Simulation summary

1. rhombohedral Ca2Pd3Au intermetallic [No. 166]: DFT-r2SCAN net magnetic moment μ 0.0 Bohr magnetons per atom
2. monoclinic copper cadmium oxide (Cu2CdO4) [No. 12]: r²SCAN+rVV10 maximum magnetic moment on an individual atom 0.99 Bohr magnetons, volume magnetization μ_0M 0.00 T, energy by which FM order is favored over the best competing order -15 meV per magnetic atom